First-principles data

NbGa3(112)/tetragonal ZrO2(001) interface / r²SCAN+rVV10 (remark: this method failed a lab check: work of separation) / work per unit area to separate the interface into two free surfaces: 1.39 J m-2
Mo(110)/Cr3C(010) interface / r²SCAN+rVV10 / work per unit area to separate the interface into two free surfaces: 6.24 J m-2 / shortest distance across the interface: 2.41 angstrom / work function of Mo minus that of Cr3C: -0.04 eV
Fdd2 Au2O3(010) on Pnnm FeSe2(001) / r²SCAN+rVV10 / work per unit area to separate the interface into two free surfaces: 1.93 J m-2 / shortest distance across the interface: 1.77 angstrom / interface dipole Δ: 1.45 eV
Zr3AlN(001)/ScPO4(100) interface / r²SCAN+rVV10 (remark: this method failed a lab check: work of separation) / work per unit area to separate the interface into two free surfaces: 1.57 J m-2